DFT results

GaZn12Ag3 in P4/mmm by r²SCAN → mean atoms-in-molecules (AIM) charge on Ag -0.36 e, mean atoms-in-molecules (AIM) charge on Zn 0.10 e, mean atoms-in-molecules (AIM) charge on Ga -0.14 e
WV3Se8 in Cm by r²SCAN+rVV10 → mean atoms-in-molecules (AIM) charge on V 1.35 e, mean atoms-in-molecules (AIM) charge on W 1.21 e, mean atoms-in-molecules (AIM) charge on Se -0.66 e
Ti2Sc4N3S3 in C2/c by r²SCAN → mean atoms-in-molecules (AIM) charge on Sc 1.71 e, mean atoms-in-molecules (AIM) charge on Ti 1.62 e, mean atoms-in-molecules (AIM) charge on N -1.96 e, mean atoms-in-molecules (AIM) charge on S -1.39 e
Am2O9P2 in Cmce by r²SCAN → mean atoms-in-molecules (AIM) charge on Am 2.55 e, mean atoms-in-molecules (AIM) charge on P 3.89 e, mean atoms-in-molecules (AIM) charge on O -1.43 e
CuLaCaTeSe2 in Cmcm by r²SCAN+rVV10 → mean atoms-in-molecules (AIM) charge on Ca 1.51 e, mean atoms-in-molecules (AIM) charge on La 1.78 e, mean atoms-in-molecules (AIM) charge on Cu 0.18 e, mean atoms-in-molecules (AIM) charge on Te -1.07 e, mean atoms-in-molecules (AIM) charge on Se -1.20 e
PuAgKS3 in Cmcm by r²SCAN+rVV10 → mean atoms-in-molecules (AIM) charge on K 0.83 e, mean atoms-in-molecules (AIM) charge on Ag 0.28 e, mean atoms-in-molecules (AIM) charge on Pu 1.92 e, mean atoms-in-molecules (AIM) charge on S -1.01 e
Bi2Ba3O6 in P-1 by r²SCAN → mean atoms-in-molecules (AIM) charge on Ba 1.58 e, mean atoms-in-molecules (AIM) charge on Bi 1.59 e, mean atoms-in-molecules (AIM) charge on O -1.32 e
FrCmS2 in R-3m by r²SCAN+rVV10 → mean atoms-in-molecules (AIM) charge on Fr 0.79 e, mean net Bader charge per curium atom 1.87 e, mean atoms-in-molecules (AIM) charge on S -1.33 e